At the r2SCAN level, Fe5Ir7 in Cmmm shows a C11 of 477 GPa, a C12 of 112 GPa, a C13 of 196 GPa, a C22 of 489 GPa, a C23 of 194 GPa and a C33 of 397 GPa.

At the r2SCAN level, NbPtGe in P-62m shows a plasma frequency of 1.32 eV, an rms band velocity at the Fermi level of 2.00 ×10⁵ m/s, a λ × ρ0 of 66.7 ×10⁻¹⁶ Ω m², a minimum plasma frequency of 1.22 eV, a largest intraband plasma frequency of 1.49 eV and a product of resistivity and electron mean free path along the most favourable axis of 50.1 ×10⁻¹⁶ Ω m².

According to r2SCAN+rVV10, BaMg2Sb2(0001) surface in P-3m1 (top layer half a plane of Ba, then Sb) (remark: The ionisation energy lies outside the usual range, so it may be wrong) has a γ_surf of 0.87 J m⁻².

According to r2SCAN+U, MgFe2(PO4)2 in P1 has an electron effective mass of 44.00 m_e.

According to r2SCAN+rVV10, RbPH2Cl8 in P-1 has a dNN(H–Cl) of 1.30 angstrom, a dNN(P–Cl) of 2.14 angstrom and a dNN(Rb–Cl) of 3.42 angstrom.

According to r2SCAN, Pt2Ga3 in P-3m1 (remark: without LO-TO splitting) has a highest phonon wavenumber at q = 0 (without LO–TO splitting) of 219 cm⁻¹.

At the HISS level, Nb8Mn in I4/mmm shows a D(E) averaged from about 0.2 eV below to about 0.2 eV above EF of 0.959 states/eV per atom.

At the r2SCAN+rVV10 with HSE06 band edges level, AlAs (100) [F-43m]/GaAs (100) [F-43m], coincidence cell 2 shows a VBM of AlAs relative to GaAs of -0.61 eV. When the interface of GaAs with AlAs is measured, the valence band offset is 0.5 eV (GaAs's edge is the higher).

At the r2SCAN+rVV10 level, Bi3AsS6 in Cmc21 shows a me*[001] of 0.55 m_e, a me*[100] of 0.67 m_e and a me* along b of 1.6 m_e.

According to r2SCAN+U, Sr2La6Cu3IrO16 in C2/m has an iridium 5d occupation number per atom of 6.7, a VBM-referenced center of mass of the occupied Ir 5d partial DOS of -3.48 eV, an oxygen 2p occupation number per atom of 4.9 and a VBM-referenced center of mass of the occupied O 2p partial DOS of -3.11 eV.

According to r2SCAN, Ba2Ca12Ga7 in P-6 has a barium 5p occupation number per atom of 6.0, a barycentre of the filled part of the Ba 5p band referenced to the Fermi energy of -14.12 eV, a gallium 4s occupation number per atom of 1.7, a barycentre of the filled part of the Ga 4s band referenced to the Fermi energy of -5.63 eV, a gallium 4p occupation number per atom of 3.5 and a barycentre of the filled part of the Ga 4p band referenced to the Fermi energy of -0.89 eV.

At the r2SCAN level, SrSiN2 in P21/c shows a ΔHf of -1.39 eV per atom.

At the r2SCAN level, CaScZn4 in Pmmm shows an orbital-resolved DOS at EF for Ca 3d (eV⁻¹ per Ca atom) of 0.57, an orbital-resolved DOS at EF for Sc 3d (eV⁻¹ per Sc atom) of 1.01 and an orbital-resolved DOS at EF for Zn 3d (eV⁻¹ per Zn atom) of 0.007.

At the r2SCAN level, ScHfAg in Cmcm shows a scandium 3d occupation number per atom of 1.8, a barycentre of the filled part of the Sc 3d band referenced to the Fermi energy of -1.46 eV, a hafnium 5d occupation number per atom of 3.2, a barycentre of the filled part of the Hf 5d band referenced to the Fermi energy of -1.46 eV, a silver 4d occupation number per atom of 9.7 and a barycentre of the filled part of the Ag 4d band referenced to the Fermi energy of -5.28 eV.

According to r2SCAN, Ir2HfAl in I4/mmm has a mean atomic volume of 15.6 Å3/atom.

According to r2SCAN, the (113) surface of ScGa3Al2 in P4/mmm has a γ_surf of 0.84 J m⁻².